HgMg4S5 (space group R3m, rhombohedral), electron carriers
functional: r2SCAN + SOC
600 K Seebeck coefficient when doped to 1e+18 carriers per cubic centimeter: -436 μV/K
600 K Seebeck coefficient when doped to 1e+19 carriers per cubic centimeter: -243 μV/K
600 K Seebeck coefficient when doped to 1e+20 carriers per cubic centimeter: -77 μV/K

stibiocolumbite (NbO4Sb), electron carriers
functional: r2SCAN + SOC
600 K Seebeck coefficient when doped to 1e+18 carriers per cubic centimeter: -799 μV/K
600 K Seebeck coefficient when doped to 1e+19 carriers per cubic centimeter: -600 μV/K
600 K Seebeck coefficient when doped to 1e+20 carriers per cubic centimeter: -402 μV/K
600 K Seebeck coefficient when doped to 1e+21 carriers per cubic centimeter: -205 μV/K

BiLuO4 (space group P2_1/c, monoclinic), electron carriers
functional: r2SCAN + SOC
600 K Seebeck coefficient when doped to 1e+18 carriers per cubic centimeter: -454 μV/K
600 K Seebeck coefficient when doped to 1e+19 carriers per cubic centimeter: -262 μV/K
600 K Seebeck coefficient when doped to 1e+20 carriers per cubic centimeter: -103 μV/K

Ba3SrNb2O9 (space group P-3m1), electrons
functional: HSE06 + SOC
600 K Seebeck coefficient when doped to 1e+18 carriers per cubic centimeter: -739 μV/K
600 K Seebeck coefficient when doped to 1e+19 carriers per cubic centimeter: -540 μV/K
600 K Seebeck coefficient when doped to 1e+20 carriers per cubic centimeter: -343 μV/K
600 K Seebeck coefficient when doped to 1e+21 carriers per cubic centimeter: -151 μV/K

Li4MoO5 (space group P-1, triclinic), free holes
functional: HSE06 + SOC
600 K Seebeck coefficient when doped to 1e+18 carriers per cubic centimeter: 810 μV/K
600 K Seebeck coefficient when doped to 1e+19 carriers per cubic centimeter: 612 μV/K
600 K Seebeck coefficient when doped to 1e+20 carriers per cubic centimeter: 414 μV/K
600 K Seebeck coefficient when doped to 1e+21 carriers per cubic centimeter: 216 μV/K

AgF6P (space group Fm-3m, cubic), electron carriers
functional: r2SCAN + SOC
600 K Seebeck coefficient when doped to 1e+18 carriers per cubic centimeter: -527 μV/K
600 K Seebeck coefficient when doped to 1e+19 carriers per cubic centimeter: -330 μV/K
600 K Seebeck coefficient when doped to 1e+20 carriers per cubic centimeter: -149 μV/K

Ag3SbSe4 (space group I-42m), electrons
functional: r2SCAN + SOC
remark: The undoped crystal's own electrons and holes change the coefficient by 10 μV/K or more up to 10¹⁸ per cm³ at 300 K, up to 10¹⁹ at 600 K and up to 10²⁰ at 900 K, and the second set's often at heavier doping and lower temperature too. Those values hang on the gap, and on giving electrons and holes the same relaxation time. r2SCAN can close a real gap. HSE06 gives these bands a gap of 0.45 eV
600 K Seebeck coefficient when doped to 1e+18 carriers per cubic centimeter: -55 μV/K
600 K Seebeck coefficient when doped to 1e+19 carriers per cubic centimeter: -95 μV/K
600 K Seebeck coefficient when doped to 1e+20 carriers per cubic centimeter: -111 μV/K

BMgNaO3 (space group C2/c, monoclinic), free holes
functional: r2SCAN + SOC
600 K Seebeck coefficient when doped to 1e+18 carriers per cubic centimeter: 728 μV/K
600 K Seebeck coefficient when doped to 1e+19 carriers per cubic centimeter: 530 μV/K
600 K Seebeck coefficient when doped to 1e+20 carriers per cubic centimeter: 334 μV/K
600 K Seebeck coefficient when doped to 1e+21 carriers per cubic centimeter: 153 μV/K

Cs3O8Ta (space group I-42m, tetragonal), free holes
functional: r2SCAN + SOC
remark: The holes are so heavy that they may hop rather than move in bands, which the calculation assumes
600 K Seebeck coefficient when doped to 1e+18 carriers per cubic centimeter: 824 μV/K
600 K Seebeck coefficient when doped to 1e+19 carriers per cubic centimeter: 626 μV/K
600 K Seebeck coefficient when doped to 1e+20 carriers per cubic centimeter: 427 μV/K
600 K Seebeck coefficient when doped to 1e+21 carriers per cubic centimeter: 229 μV/K

CuK5Sb2 (space group R-3m, rhombohedral), electron carriers
functional: HSE06 + SOC
600 K Seebeck coefficient when doped to 1e+18 carriers per cubic centimeter: -384 μV/K
600 K Seebeck coefficient when doped to 1e+19 carriers per cubic centimeter: -199 μV/K
600 K Seebeck coefficient when doped to 1e+20 carriers per cubic centimeter: -100 μV/K

AgGeSc (space group P-62m, hexagonal), electron carriers
functional: r2SCAN + SOC
remark: The undoped crystal's own electrons and holes change the coefficient by 10 μV/K or more up to 10²¹ per cm³ at 300 K, up to 10²¹ at 600 K and up to 10²¹ at 900 K, and the second set's often at heavier doping and lower temperature too. Those values, of which some even have their sign reversed, hang on the overlap, and on giving electrons and holes the same relaxation time. r2SCAN can close a real gap. HSE06 gives these bands no gap
600 K Seebeck coefficient when doped to 1e+18 carriers per cubic centimeter: -3 μV/K
600 K Seebeck coefficient when doped to 1e+19 carriers per cubic centimeter: -3 μV/K
600 K Seebeck coefficient when doped to 1e+20 carriers per cubic centimeter: -7 μV/K
600 K Seebeck coefficient when doped to 1e+21 carriers per cubic centimeter: -24 μV/K

AgSbO3 (space group Fd-3m), electrons
functional: HSE06 + SOC
600 K Seebeck coefficient when doped to 1e+18 carriers per cubic centimeter: -413 μV/K
600 K Seebeck coefficient when doped to 1e+19 carriers per cubic centimeter: -221 μV/K
600 K Seebeck coefficient when doped to 1e+20 carriers per cubic centimeter: -74 μV/K